According to DFT-r2SCAN, 2H-Ge0.5Si0.5 has a 4s orbital population per Ge atom (occupied states) of 1.3, a barycentre of the filled part of the Ge 4s band referenced to the valence band edge Ev of -9.67 eV, a 4p orbital population per Ge atom (occupied states) of 2.8, a barycentre of the filled part of the Ge 4p band referenced to the valence band edge Ev of -3.98 eV, a 3p orbital population per Si atom (occupied states) of 2.7 and a barycentre of the filled part of the Si 3p band referenced to the valence band edge Ev of -4.04 eV.
At the DFT-r2SCAN level, Hf4SbAsP2 (space group P-6m2) shows a 4s orbital population per As atom (occupied states) of 1.5, a band center ε_4s − EF of occupied As states of -11.61 eV, a 4p orbital population per As atom (occupied states) of 3.8, a band center ε_4p − EF of occupied As states of -3.59 eV, a 3p orbital population per P atom (occupied states) of 3.7 and a band center ε_3p − EF of occupied P states of -4.60 eV.